First-principles data

When K2Mo3O10 [C2/c] is calculated with PBE0, the static dielectric constant is 9.9. When it is measured, the static permittivity is 5.6 (ceramic, microwave frequency, sintered at 520 °C).
When RbGeH3 [P21/m, no. 11] is calculated with DFT (PBEsol), the static dielectric constant is 7.0.
When Ca2VAsO7 [Cm, no. 8] (+1% uniaxial deformation along [100], cell otherwise fixed) is calculated with DFT (PBEsol), the static dielectric constant is 9.0.
We ran r2SCANh on Cu2SiSe3 [Cc, no. 9] and found that its static dielectric constant is 10.4.
We ran r2SCAN meta-GGA on Ag2HgSiSe2S2 [C2, no. 5] and found that its static dielectric constant is 14.0.
When Cu3ScO6 [Cmmm] is calculated with r2SCAN and HSE06, the static dielectric constant is 17.8.
When BaSrAgBi [F-43m, no. 216] is calculated with r2SCAN and r2SCAN+rVV10, the static dielectric constant is 43.2.
We ran r2SCAN meta-GGA on RbPtO6Cl [P312] and found that its static dielectric constant is 8.3.